Calculated properties

Within r2SCAN+rVV10, BiOCl (001) [P4/nmm] on top of Ta (110) [Im-3m] (remark: this method missed its lab check) is found to have an out-of-plane static dielectric constant of the film of 11.8. CaF2 (110) [Fm-3m] on top of W (110) [Im-3m] was studied in r2SCAN+rVV10 (remark: this method missed its lab check), where its out-of-plane static dielectric constant of the film equals 6.98.